Simulation summary

At the DFT-r2SCAN level, Ba3Ta2O8 (R-3m) shows an energy above hull of 51 meV/atom, a cohesive energy of 6.68 eV/atom, a density of 6.59 g/cm³ and a formation energy with spin-orbit coupling of -3.232 eV/atom.